With DFT (r2SCAN), we obtain for a (10-10)-oriented surface of barium zinc fluoride BaZn₂F₆ [P-31m] (a half-occupied layer of BaF₂ termination above Zn) an outer atoms move out from slab middle (F) of -0.05 Å and an outer atoms move out from slab middle (Ba) of -0.60 Å.
Calculations on a (111)-oriented surface of barium indium iridium oxide Ba₄InIrO₈ [Cmmm] (O termination above 2 Ba) with DFT (r2SCAN) yield an outer atoms move out from slab middle (O) of -0.13 Å.
With DFT (r2SCAN), we obtain for a (10-10)-oriented surface of 4H-SiC (SiC termination above Si₂C₂) an outer atoms move out from slab middle (Si) of -0.18 Å and an outer atoms move out from slab middle (C) of -0.13 Å.
Calculations on a (10-10)-oriented surface of chromium boride CrB₂ [P6₃/mmc] (B (out of Cr₂B₃) termination above a half-occupied layer of B, Cr₂B₂ (out of Cr₂B₃) and Cr₂B₃) with DFT (r2SCAN) yield an outer atoms move out from slab middle (B) of -0.19 Å.
With DFT (r2SCAN), we obtain for a (001)-oriented surface of orthorhombic TiLa₂O₅ (O termination above La) an outer atoms move out from slab middle (O) of -0.03 Å.
Calculations on a (101)-oriented surface of Ho₂Au₂Sn intermetallic [P4₂/mnm] (Au termination above Ho) with DFT (r2SCAN) yield an outer atoms move out from slab middle (Au) of -0.27 Å.
With DFT (r2SCAN), we obtain for a (010)-oriented surface of NaScH₂P₂O₈ [Cc] (HO termination above 2 O, O, H, a half-occupied layer of P, PO, O and HO) an outer atoms move out from slab middle (H) of 0.69 Å and an outer atoms move out from slab middle (O) of 0.19 Å.
With r²SCAN+rVV10, we obtain for a (0001)-oriented surface of A7 Sb (Sb termination above Sb) an outer atoms move out from slab middle (Sb) of 0.06 Å.
Calculations on a (010)-oriented surface of tantalum vanadium oxide TaVO₄ [C2/m] (TaVO₄ termination above TaVO₄) with r²SCAN+U yield an outer atoms move out from slab middle (V) of 0.02 Å and an outer atoms move out from slab middle (Ta) of -0.08 Å.
With DFT (r2SCAN), we obtain for the (100) surface of CaLa2B10O19 [C2] (ending in B over O) an outer atoms move out from slab middle (B) of -0.63 Å.
Calculations on a (130)-oriented surface of Sc₂BaSi₃O₁₀ [P2₁/m] (O termination above O and O) with DFT (r2SCAN) yield an outer atoms move out from slab middle (O) of -0.33 Å.
Calculations on the (001) surface of Ca2Pd6Ge [C2/m] (ending in 3 Pd over Ca) with DFT (r2SCAN) yield an outer atoms move out from slab middle (Pd) of -0.04 Å.
Calculations on a (112)-oriented surface of Sr₅In₃ intermetallic [I4/mcm] (a half-occupied layer of Sr termination above Sr) with DFT (r2SCAN) yield an outer atoms move out from slab middle (Sr) of -0.32 Å.
Calculations on a (001)-oriented surface of SrMg₂Au intermetallic [Cmcm] (Mg termination above SrAu) with DFT (r2SCAN) yield an outer atoms move out from slab middle (Mg) of -0.15 Å.
With DFT (r2SCAN), we obtain for a (110)-oriented surface of BaPt₂Ga₂ intermetallic [P2₁/c] (Ba termination above BaGa) an outer atoms move out from slab middle (Ba) of -0.07 Å.
Calculations on a (103)-oriented surface of ThCr2Si2-type Co₂SrP₂ (Co termination above P) with DFT (r2SCAN) yield an outer atoms move out from slab middle (Co) of -0.24 Å.